DFT results

[LDA] lithium barium strontium phosphide (Li2BaSrP2) (Imm2, orthorhombic) (remark: doubtful): average electron effective mass = 0.41 mₑ
[r²SCAN] paraelectric barium aluminate: Al NQCC (absolute value) = 2.44 MHz, Al NQR frequency ν_NQR (highest line) = 0.733 MHz
[r²SCAN] KH (Fm-3m), (100) surface, ending in KH over KH, from the bulk band edges: surface electron affinity = 0.22 eV
[r²SCAN] Li2SiS3 (Cmc2_1, orthorhombic): V/N = 19.6 Å³ per atom
[GGA-PBEsol] Ni-Fe-Al compound Ni3FeAl4 (P4/mmm, tetragonal): formation energy per atom = -0.60 eV per atom
[r²SCAN] Y-Ru-Cu compound YRuCu (Imma, orthorhombic): V/N = 17.0 Å³ per atom
[r²SCAN] Ti-Au-In compound Ti6AuIn (Pm-3, cubic): main component Vzz of the EFG tensor at Ti = 2.72 ×10²¹ V/m², electric field gradient asymmetry η at the titanium nucleus = 0.80, Ti NQCC (absolute value) = 16.2 MHz, Ti NQR frequency ν_NQR (highest line) = 3.24 MHz, main component Vzz of the EFG tensor at In = -0.11 ×10²¹ V/m², electric field gradient asymmetry η at the indium nucleus = 0.67
[r²SCAN with HSE06 band edges] SrAs2O6 (P-31m, trigonal), Ni_As: ZPL position for electron capture by a center of charge 0 = 3.59 eV, reorganisation energy λ for electron capture by a centre of charge 0 = 0.86 eV, average phonon energy ⟨ħω⟩ for electron trapping at a defect of charge 0 = 62 meV, lower-bound estimate of the Huang–Rhys parameter S for electron trapping in charge state 0 = 13.9, classical barrier for nonradiative electron capture in the 0 charge state = 2.17 eV, PL peak position for radiative electron capture by the 0 charge state = 2.73 eV
[r²SCAN with HSE06 band edges] calcium hafnium titanium oxide (CaHfTi2O7) (P-1, triclinic), V_Ca, 2i, frac. coords. 0.0 0.25 0.01, growth conditions minimizing the defect's E_form: defect formation energy at the valence band maximum (q = +4) = 0.62 eV, defect formation energy at the valence band maximum (q = +3) = 1.26 eV, defect formation energy at the valence band maximum (q = +2) = 1.19 eV, defect formation energy at the valence band maximum (q = +1) = 2.24 eV, defect formation energy at the valence band maximum (q = -1) = 5.01 eV, defect formation energy at the valence band maximum (q = -2) = 6.06 eV
[r²SCAN+rVV10] C14H18N4O2S2Si (C2, monoclinic): second-order elastic constant C44 = 0.2 GPa, second-order elastic constant C55 = 6.4 GPa, second-order elastic constant C66 = 6.3 GPa, second-order elastic constant C15 = -3.2 GPa, second-order elastic constant C25 = -2.5 GPa, second-order elastic constant C35 = 0.7 GPa
[HSE06+BSE] RbLi2BN2 (I4/mmm, tetragonal), at the lattice parameters of KLi2BN2: lowest direct exciton binding energy = 0.633 eV, index of refraction n at a wavelength of 589 nm accounting for electron-hole attraction = 1.998
[r²SCAN] copper palladium rhodium sulfide (CuPdRhS4) (Imma, orthorhombic), (110) surface, outermost layer Cu, subsurface PdRhS4: E_vac − EF = 5.01 eV
[r²SCAN] Ag-Ga-Sn compound Ag2Ga2Sn (C2/m, monoclinic): second-order elastic constant C46 = 1.4 GPa
[r²SCAN+rVV10] BaGe2Te4 (I4/m, tetragonal): mean atoms-in-molecules (AIM) basin volume for Ba = 32.1 Å^3, mean atoms-in-molecules (AIM) basin volume for Ge = 20.7 Å^3, mean atoms-in-molecules (AIM) basin volume for Te = 42.1 Å^3
[r²SCAN] LaVO4 (I41/a): one-dimensional rms displacement of La atoms at 0 K = 0.034 angstrom, one-dimensional rms displacement of V atoms at 0 K = 0.038 angstrom, one-dimensional rms displacement of O atoms at 0 K = 0.061 angstrom
[r²SCAN] L21 Rh2CuSn, dilute-limit Ir incorporation (remark: it replaces Rh; with a chemical potential of -0.49 eV for the replaced atom): impurity solution energy relative to its pure element = 0.15 eV
[HSE] magnesium tin germanide (Mg6Sn2Ge) (P-3m1, trigonal): ε∞ = 15.2, refractive index = 3.90, Δn = 0.015, electronic zero-frequency reflectivity R(0) = 0.351, αel = 43.2 Å³ per formula unit
[r²SCAN+rVV10] amorphous Si0.57B0.33Al0.1OxNy (N/(N+O) = 0.16) (remark: a learned potential made the glass; the cells have voids): average Al Born effective charge Z* = 2.64 e, average B Born effective charge Z* = 2.12 e, average N Born effective charge Z* = -1.91 e, average O Born effective charge Z* = -1.62 e, average Si Born effective charge Z* = 3.15 e
[r²SCAN+rVV10] C13H8I2O (Ccc2, orthorhombic): formation energy per atom = 0.01 eV per atom
[r²SCAN] Zr-Mo-In compound Zr6MoIn (R-3, rhombohedral): ε″ (interband, 0.5 eV) = 106, ε″ (interband, 0.75 eV) = 74, ε″ (interband, 1 eV) = 44, ε″ (interband, 1.25 eV) = 33, ε″ (interband, 1.5 eV) = 32, ε″ (interband, 2 eV) = 24
[r²SCAN] Sc-Ru-Ir compound Sc4RuIr (P4/mmm, tetragonal): total spin magnetic moment with spin-orbit coupling = 0.16 μB per formula unit
[r²SCAN] ZnBe2S3 (Cc), (101) surface: E_surf = 0.62 J/m²
[r²SCAN with HSE06 band edges] barium titanium tin oxide (Ba2TiSnO6) (Fm-3m, cubic), Sn_Ba, in the growth regime where the defect forms most readily (remark: further charges may be stable): defect formation energy at the valence band maximum (q = +2) = -2.02 eV
[r²SCAN] sodium palladium oxide (Na2PdO3) (C2/m, monoclinic), (10-1) surface, outermost layer O, subsurface Na2PdO: computed E_gap at the surface = 0.50 eV
[r²SCAN] KIrIO6 (P312): distance between the nearest iodine and oxygen atoms = 1.93 angstrom, distance between the nearest iridium and oxygen atoms = 1.99 angstrom, distance between the nearest potassium and oxygen atoms = 2.74 angstrom
[optPBE-vdW] RbBiSTe (R3m): V/N = 34.4 Å³ per atom
[r²SCAN+rVV10] dysprosium tin telluride (Dy4SnTe3) (I4/mmm, tetragonal): bulk modulus = 68 GPa
[BLYP] Cs (Fm-3m): a = 7.938 angstrom
[HISS] VNi2Al (P4/mmm), -2% biaxial strain in the (001) plane: computed bandgap = 0.00 eV [lab value: unstrained VNi2Al (Heusler, Fm-3m): band gap = 0 eV (a metal, no gap)]
[r²SCAN] MnFeCo2 (P4/mmm): distance between the nearest iron and cobalt atoms = 2.44 angstrom, distance between the nearest manganese and cobalt atoms = 2.50 angstrom
[HSE] lithium manganese phosphate (Cmcm, orthorhombic), (001) surface, outermost layer a half layer of Mn, subsurface O, from the bulk band edges: VBM depth below vacuum = 6.36 eV
[HSE06 with spin–orbit coupling] HfSn2F8 (C2/m), holes: thermopower at 900 K for a doping level of 1e+18 cm⁻³ = 748 uV/K, thermopower at 900 K for a doping level of 1e+19 cm⁻³ = 550 uV/K, thermopower at 900 K for a doping level of 1e+20 cm⁻³ = 354 uV/K, thermopower at 900 K for a doping level of 1e+21 cm⁻³ = 169 uV/K